DFT results

With r2SCAN, we obtain for GdFe<sub>2</sub>Si<sub>2</sub> in I4/mmm a net magnetic moment of 12.09 μB per formula unit.
With RPBE, we obtain for Co4Nb2O9 in P-3c1 (remark: in its own antiferromagnetic order) a net magnetic moment of 0.00 μB per formula unit.
Calculations on Sc<sub>3</sub>NiPt<sub>2</sub>Al<sub>3</sub> in P-62m with r2SCAN yield a net magnetic moment of 0.00 μB per formula unit.
With PBEsol, we obtain for 1T-CrTe<sub>2</sub> a net magnetic moment of 2.47 μB per formula unit.
With r2SCAN, we obtain for Gd<sub>4</sub>PtHg<sub>2</sub>Ga in Pmmm (remark: another spin order may be lower) a net magnetic moment of 29.52 μB per formula unit.
With r2SCAN, we obtain for Pd<sub>3</sub>Pb<sub>2</sub>S<sub>2</sub> in Cmcm a net magnetic moment of 0.00 μB per formula unit.
With r2SCAN, we obtain for Ca<sub>2</sub>IrH<sub>5</sub> in I4mm a net magnetic moment of 0.00 μB per formula unit.
Calculations on BaS<sub>2</sub> in C2/c with r2SCAN yield a net magnetic moment of 0.00 μB per formula unit.
With PBE, we obtain for Mn<sub>2</sub>SbBi in Amm2 a net magnetic moment of 0.02 μB per formula unit.
With r2SCAN, we obtain for Ba<sub>2</sub>GeSi<sub>7</sub>O<sub>18</sub> in P1 a net magnetic moment of 0.00 μB per formula unit.
Calculations on NaV2O5 in Pmmn with PBE (remark: in its own antiferromagnetic order) yield a net magnetic moment of 0.00 μB per formula unit.
With r2SCAN, we obtain for Ti<sub>4</sub>Ga<sub>3</sub>Ge<sub>5</sub> in I-4m2 a net magnetic moment of 0.00 μB per formula unit.
With r²SCAN+U, we obtain for NaNiCoF<sub>6</sub> in Cm a net magnetic moment of 2.00 μB per formula unit.
Calculations on HfGe<sub>2</sub>N<sub>4</sub> in R-3m with r2SCAN yield a net magnetic moment of 0.00 μB per formula unit.
Calculations on Ir<sub>2</sub>Co<sub>5</sub>Ni<sub>3</sub> in P3m1 with r2SCAN (remark: another spin order may be lower) yield a net magnetic moment of 12.66 μB per formula unit.
With r2SCAN, we obtain for Fe<sub>6</sub>AlGe in P4/mmm a net magnetic moment of 14.74 μB per formula unit.
Calculations on Ti<sub>3</sub>Mn<sub>3</sub>InSb in Amm2 with LDA (remark: doubtful; another spin order may be lower) yield a net magnetic moment of 4.13 μB per formula unit.
Calculations on Fe4PdPtB4 in P4/m with PBEsol (remark: another spin order may be lower) yield a net magnetic moment of 7.43 μB per formula unit.
Calculations on LaFeF<sub>6</sub> in Fm-3m with HSE12 (remark: other calculations of this phase find no net moment) yield a net magnetic moment of 5.00 μB per formula unit.
With r²SCAN+rVV10, we obtain for SrMo<sub>2</sub>O<sub>4</sub> in P-1 a net magnetic moment of 0.00 μB per formula unit.
Calculations on Sr2VO4F in P-1 with r²SCAN+rVV10 yield a net magnetic moment of 0.00 μB per formula unit.
Calculations on KMo<sub>2</sub>(PO<sub>4</sub>)<sub>3</sub> in C2 with r²SCAN+U yield a net magnetic moment of 0.00 μB per formula unit.
Calculations on IrZn<sub>4</sub>C<sub>3</sub> in P-1 with r2SCAN yield a net magnetic moment of 0.00 μB per formula unit.
Calculations on CaLu<sub>2</sub>Co<sub>2</sub> in R-3m with r2SCAN yield a net magnetic moment of 0.00 μB per formula unit.
Calculations on VGaF6 in R-3 with PBEsol+SOC yield a net magnetic moment of 2.0 μB per formula unit.
Calculations on TiFe2B4 in Immm with r2SCAN yield a net magnetic moment of 3.58 μB per formula unit.
Calculations on Pd<sub>4</sub>Be<sub>3</sub>Al in Im-3m with r2SCAN yield a net magnetic moment of 0.00 μB per formula unit.
Calculations on Ba2TbTaO6 in I4/m with r2SCAN (remark: 4f moments left out) yield a net magnetic moment of 0.00 μB per formula unit.
With r²SCAN+D4, we obtain for Li<sub>6</sub>NCl<sub>3</sub> in Fm-3m a net magnetic moment of 0.00 μB per formula unit.
With LDA, we obtain for L12 Ni<sub>3</sub>Au (remark: another spin order may be lower) a net magnetic moment of 1.53 μB per formula unit.
With B1WC, we obtain for InGaAlVAs4 in Pm (remark: another spin order may be lower) a net magnetic moment of 2.0 μB per formula unit.
Calculations on HgMo<sub>6</sub>S<sub>8</sub> in P-1 with r2SCAN yield a net magnetic moment of 0.00 μB per formula unit.